r2SCAN gives the (031) surface of La2Sc2O5 (Imma) a surface energy σ of 1.2 J m-2.